AlP3N4 in Pmm2 by LDA -> unit cell volume 88.93 Å³, number of formula units Z 1
RuRhNi2Cu8 in I4/mmm by r2SCAN -> unit cell volume (Z = 2) 282.7 Å³
VNbC2 in P-6m2 by PBEsol -> unit cell volume 40.89 Å³, number of formula units Z 1
ZrTa2Mo in P4/mmm by PET-OMat-S (machine-learned potential) -> unit cell volume 75.06 Å³, number of atoms in the cell 4, volume per atom 18.77 Å³
Cs4CaMn3F12 in Im-3m by r2SCAN+U -> unit cell volume 670.8 Å³, number of formula units Z 2
Ca2Pd3AgSn4 in P-4m2 by PBEsol -> unit cell volume 222.5 Å³, number of atoms in the cell 10, volume per atom 22.25 Å³
B3Al2P2Sb3 in R3m by PBEsol -> unit cell volume (hexagonal axes) 568.1 Å³, number of formula units Z 3
V2Cr3MoMn6 in I4mm by PBEsol -> unit cell volume (Z = 2) 272.4 Å³, volume per atom 11.35 Å³
YMoW3Cu3O12 in R-3 by HSE06 -> unit cell volume (hexagonal axes) 664.3 Å³, number of atoms in the cell 60
Co10As3 in P63/mmc by r2SCAN -> unit cell volume 355.4 Å³, number of atoms in the cell 26, volume per atom 13.67 Å³
Sc3Zr3FeTe2 in Amm2 by PBE -> unit cell volume (Z = 2) 386.3 Å³
Ba8Sr8Ti15SnO48 in Imm2 by r2SCANh -> unit cell volume 1987 Å³, number of atoms in the cell 160, volume per atom 12.42 Å³
Zr2BiO2 in I4/mmm by SevenNet-l3i5 (machine-learned potential) -> unit cell volume 170.9 Å³, number of formula units Z 2, volume per atom 17.09 Å³
hexagonal palladium monotelluride by r2SCAN -> unit cell volume (4 atoms) 87.03 Å³
C2H6O2Se in C2/c by r2SCAN+rVV10 -> unit cell volume (44 atoms) 419.3 Å³
Pd2AlPb3 in Fmm2 by PET-OMAD-S (machine-learned potential) -> unit cell volume 512.1 Å³, number of formula units Z 4